[PBEsol+DMFT] tetragonal AlMnNi2C (P4/mmm, #123): γel = 9.120 mJ/(mol K²)
[PET-OMAD-S (machine-learned potential)] tetragonal Ba2OTe (P4/nmm, #129): entropy (298.15 K) = 171.04 J/(mol K)
[r2SCAN meta-GGA] monoclinic Ni2VSn (C2/m, #12): convex hull distance ΔE_hull = 84 meV per atom, cohesive energy per atom = 4.44 eV per atom, density of states at the Fermi level = 0.61 per eV per atom, unrenormalised electronic heat capacity coefficient = 5.72 mJ/(mol K²), ρ = 8.75 g/cm3, energy of formation including the spin-orbit interaction = -0.131 eV per atom
[PBEsol+DMFT] tetragonal Cr12FeRu2 (I4/m, #87): γel = 66.06 mJ/(mol K²)
[r2SCAN meta-GGA] tetragonal Pd2Te (I4/mmm, #139): convex hull distance ΔE_hull = 106 meV per atom, cohesive energy per atom = 3.73 eV per atom, density of states at the Fermi level = 0.48 per eV per atom, unrenormalised electronic heat capacity coefficient = 3.36 mJ/(mol K²), ρ = 10.54 g/cm3, energy of formation including the spin-orbit interaction = -0.225 eV per atom
[r2SCAN meta-GGA] zircon-type LuVO4: 50 K vibrational entropy = 8.4 J/(mol K), 100 K vibrational entropy = 31.8 J/(mol K), 200 K vibrational entropy = 81.0 J/(mol K), 298 K vibrational entropy = 121.8 J/(mol K), 600 K vibrational entropy = 208.8 J/(mol K), 1000 K vibrational entropy = 280.8 J/(mol K)
[r2SCAN meta-GGA] hexagonal LiCl (P6_3mc, #186): 50 K vibrational entropy = 6.0 J/(mol K), 100 K vibrational entropy = 18.0 J/(mol K), 200 K vibrational entropy = 40.0 J/(mol K), 298 K vibrational entropy = 56.6 J/(mol K), 600 K vibrational entropy = 89.0 J/(mol K), 1000 K vibrational entropy = 114.0 J/(mol K); vs expt.: LiCl (NaCl type, Fm-3m): standard entropy = 59.29 J/(mol K) (298 K)
[r2SCAN meta-GGA] tetragonal LiNi2P2 (I4/mmm, #139): 50 K vibrational entropy = 6.0 J/(mol K), 100 K vibrational entropy = 28.5 J/(mol K), 200 K vibrational entropy = 81.0 J/(mol K), 298 K vibrational entropy = 122.0 J/(mol K), 600 K vibrational entropy = 203.0 J/(mol K), 1000 K vibrational entropy = 265.5 J/(mol K)
[r2SCAN meta-GGA] monoclinic Rb5ThO5 (C2/m, #12): convex hull distance ΔE_hull = 78 meV per atom, cohesive energy per atom = 4.08 eV per atom, density of states at the Fermi level = 0.75 per eV per atom, unrenormalised electronic heat capacity coefficient = 19.5 mJ/(mol K²), ρ = 4.93 g/cm3, energy of formation including the spin-orbit interaction = -1.933 eV per atom
[r2SCAN+U] rhombohedral Ca3FeRhO6 (R-3c, #167): heat capacity Cv at 50 K = 24 J/(mol K), heat capacity Cv at 100 K = 91 J/(mol K), heat capacity Cv at 200 K = 180 J/(mol K), heat capacity Cv at 298 K = 220 J/(mol K), heat capacity Cv at 600 K = 258 J/(mol K), heat capacity Cv at 1000 K = 268 J/(mol K)
[r2SCAN meta-GGA] cubic Pt2ZrGa (Fm-3m, #225): convex hull distance ΔE_hull = 194 meV per atom, cohesive energy per atom = 5.87 eV per atom, density of states at the Fermi level = 0.52 per eV per atom, unrenormalised electronic heat capacity coefficient = 4.92 mJ/(mol K²), ρ = 13.59 g/cm3, energy of formation including the spin-orbit interaction = -0.863 eV per atom
[r2SCAN meta-GGA] YPt2Au (I-4m2): convex hull distance ΔE_hull = 70 meV per atom, cohesive energy per atom = 5.63 eV per atom, density of states at the Fermi level = 0.24 per eV per atom, unrenormalised electronic heat capacity coefficient = 2.28 mJ/(mol K²), ρ = 15.56 g/cm3, energy of formation including the spin-orbit interaction = -0.873 eV per atom
[r2SCAN meta-GGA] compound AuPb3: volume change on formation from the elements = -0.934 %, ΔfH = -24.24 kJ/mol, decomposition energy (compound minus competing phases) = -0.60 kJ/mol, Young's modulus (Y) = 31.9 GPa, bulk modulus B = 53 GPa, modulus of elasticity in shear = 11 GPa
[DFT (PBEsol)] La2Ti2O7 (C2/m): frequency of the lowest Γ-point optical mode (negative values denote imaginary frequencies) = 78.21 cm^-1, average high-frequency dielectric constant = 4.199, directionally averaged linear coefficient of thermal expansion (CTE) at 300 K = -0.577 ×10⁻⁶ K⁻¹, overall Grueneisen parameter (T = 300 K) = -0.072, molar heat capacity at constant pressure and 300 K = 215.6 J/(mol K), entropy (298.15 K) = 252.9 J/(mol K)
[r2SCAN+rVV10] orthorhombic CaY3Te4 (Cmmm, #65): convex hull distance ΔE_hull = 35 meV per atom, cohesive energy per atom = 4.79 eV per atom, density of states at the Fermi level = 0.51 per eV per atom, unrenormalised electronic heat capacity coefficient = 9.60 mJ/(mol K²), ρ = 5.77 g/cm3, energy of formation including the spin-orbit interaction = -1.621 eV per atom
[r2SCAN meta-GGA] tetragonal Ag2InGaS4 (I-4, #82): heat capacity Cv at 50 K = 69.6 J/(mol K), heat capacity Cv at 100 K = 118.4 J/(mol K), heat capacity Cv at 200 K = 167.2 J/(mol K), heat capacity Cv at 298 K = 183.2 J/(mol K), heat capacity Cv at 600 K = 195.2 J/(mol K), heat capacity Cv at 1000 K = 197.6 J/(mol K)
[r2SCAN meta-GGA] orthorhombic Rb2Ni3S4 (Fmmm, #69): heat capacity Cv at 50 K = 64.8 J/(mol K), heat capacity Cv at 100 K = 123.3 J/(mol K), heat capacity Cv at 200 K = 183.6 J/(mol K), heat capacity Cv at 298 K = 203.4 J/(mol K), heat capacity Cv at 600 K = 218.7 J/(mol K), heat capacity Cv at 1000 K = 222.3 J/(mol K)
[r2SCAN+rVV10] amorphous Ti55Hf45 oxide (remark: a learned potential made the glass): vibrational entropy at 300 K = 2.20 k_B per atom, ZPE = 72.1 meV per atom
[r2SCAN meta-GGA] monoclinic LaY5S6 (C2/m, #12): convex hull distance ΔE_hull = 11 meV per atom, cohesive energy per atom = 5.81 eV per atom, density of states at the Fermi level = 0.48 per eV per atom, unrenormalised electronic heat capacity coefficient = 13.6 mJ/(mol K²), ρ = 4.92 g/cm3
[r2SCAN meta-GGA] Ru5Al4Ge (P4/mmm): convex hull distance ΔE_hull = 21 meV per atom, cohesive energy per atom = 5.60 eV per atom, density of states at the Fermi level = 0.68 per eV per atom, unrenormalised electronic heat capacity coefficient = 16.0 mJ/(mol K²), ρ = 8.57 g/cm3
[a learned potential, harmonic, at constant volume, without any electrons' part, on a structure that the potential relaxed and DFT didn't] trigonal KCaBiCl6 (P-31c, #163): MLIP harmonic CV(298 K) = 214.2 J/(mol K)
[r2SCAN meta-GGA] Sr2Ir2Si (C2/c): convex hull distance ΔE_hull = 9 meV per atom, cohesive energy per atom = 5.13 eV per atom, density of states at the Fermi level = 0.29 per eV per atom, unrenormalised electronic heat capacity coefficient = 3.45 mJ/(mol K²), ρ = 8.76 g/cm3, energy of formation including the spin-orbit interaction = -0.611 eV per atom
[PBEsol+DMFT] trigonal NiAg2Sn3 (P3m1, #156): γel = 8.496 mJ/(mol K²)
[r2SCAN meta-GGA] rhombohedral Ta6Zn7 (R-3m, #166): convex hull distance ΔE_hull = 0.0 meV per atom, cohesive energy per atom = 4.62 eV per atom, density of states at the Fermi level = 0.33 per eV per atom, unrenormalised electronic heat capacity coefficient = 10.0 mJ/(mol K²), ρ = 12.92 g/cm3, energy of formation including the spin-orbit interaction = -0.154 eV per atom
[r2SCAN+rVV10] tetragonal K2AgSnBr6 (I4/m, #87): convex hull distance ΔE_hull = 37 meV per atom, cohesive energy per atom = 2.93 eV per atom, density of states at the Fermi level = 0.17 per eV per atom, unrenormalised electronic heat capacity coefficient = 4.0 mJ/(mol K²), ρ = 4.10 g/cm3, energy of formation including the spin-orbit interaction = -1.184 eV per atom
[r2SCAN+rVV10] a-Sn0.54Zn0.31Zr0.08In0.07O1.66 (remark: a learned potential made the glass): vibrational entropy at 300 K = 2.50 k_B per atom, ZPE = 65.2 meV per atom
[PBEsol+DMFT] tetragonal CoGa2 (P4/mmm, #123): γel = 4.704 mJ/(mol K²)
[PBEsol+DMFT] tetragonal YCo2Si2 (I4/mmm, #139), in the YAu2Si2 lattice: γel = 26.820 mJ/(mol K²)
[r2SCAN, harmonic, at constant volume] monoclinic ZrO2 (C2/m, #12): r2SCAN harmonic phonon heat capacity at 298 K = 57.3 J/(mol K); vs expt.: ZrO2 (phase not stated): heat capacity = 55.8 J/(mol K) (298 K)
[r2SCAN+U] monoclinic Ca2ScWO6 (P2_1/c, #14): 50 K vibrational entropy = 9 J/(mol K), 100 K vibrational entropy = 44 J/(mol K), 200 K vibrational entropy = 126 J/(mol K), 298 K vibrational entropy = 198 J/(mol K), 600 K vibrational entropy = 350 J/(mol K), 1000 K vibrational entropy = 472 J/(mol K)
[r2SCAN meta-GGA] NiPdCuGa (F-43m): convex hull distance ΔE_hull = 66 meV per atom, cohesive energy per atom = 4.18 eV per atom, density of states at the Fermi level = 0.51 per eV per atom, unrenormalised electronic heat capacity coefficient = 4.84 mJ/(mol K²), ρ = 9.83 g/cm3
[r2SCAN+rVV10] HfS3 (P21/m): 50 K vibrational entropy = 9.6 J/(mol K), 100 K vibrational entropy = 32.8 J/(mol K), 200 K vibrational entropy = 77.2 J/(mol K), 298 K vibrational entropy = 110.8 J/(mol K), 600 K vibrational entropy = 176.0 J/(mol K), 1000 K vibrational entropy = 226.0 J/(mol K)